DFT (r2SCAN) predicts that a dilute Ge solute in WMo [Fd-3m] has an enthalpy of dissolution per Ge atom of 0.57 eV, an enthalpy of dissolution per Ge atom at saturation of 1.18 eV and a ΔV per Ge atom of -1.7 Å^3.